DFT results

formula	case	functional	remark	result
amorphous Al₀.₅N₀.₅	lithium interstitial, averaged over sites, EF = E_VBM, μ_Li from bcc Li	DFT-r2SCAN	the same calculation in HSE06 failed its lab check in oxides; a learned potential made the glass	ΔHf of the defect, charge state +1 -1.52 eV; ΔHf of the defect, charge state 0 0.82 eV
amorphous HfO2	interstitial Co, mean over sites, Fermi level at the valence band's top, against fcc Co	DFT-r2SCAN	the same calculation in HSE06 failed its lab check; a learned potential made the glass	ΔHf of the defect, charge state +4 -3.80 eV; ΔHf of the defect, charge state +3 -3.80 eV; ΔHf of the defect, charge state +2 -3.05 eV; ΔHf of the defect, charge state +1 -0.68 eV; ΔHf of the defect, charge state 0 2.86 eV
amorphous Al₀.₂₅Hf₀.₁₂₅O₀.₆₂₅	niobium incorporated on the hafnium site, site-averaged value, EF = Ev, elemental references Nb (A2, bcc) and Hf (A3, hcp)	DFT-r2SCAN	the same calculation in HSE06 failed its lab check; a learned potential made the glass	ΔHf of the defect, charge state +1 0.37 eV; ΔHf of the defect, charge state 0 3.27 eV; ΔHf of the defect, charge state -1 7.05 eV